First-principles data

Task: estimate the r²SCAN result for CuAuSb3 (P-6c2, no. 188).
Answer: colour CIELAB (L*) 90, colour CIELAB (a*) -1, colour CIELAB (b*) 7 and colour CIELAB (C*) 7